First-principles data

CuClI(010) (P-1, No. 2) (11.7 Å thick film) was studied in DFT-PBEsol, where its average distance from each atom to its closest neighbor equals 2.338 angstrom, its z_max − z_min of the slab's atomic positions equals 12.29 angstrom and its shortest nearest-neighbor distance equals 2.242 angstrom.
Within DFT-PBEsol, CuNiCo4(11-20) (P3m1, No. 156) (6.1 Å thick film) is found to have an average distance from each atom to its closest neighbor of 2.367 angstrom, a z_max − z_min of the slab's atomic positions of 4.903 angstrom and a shortest nearest-neighbor distance of 2.303 angstrom.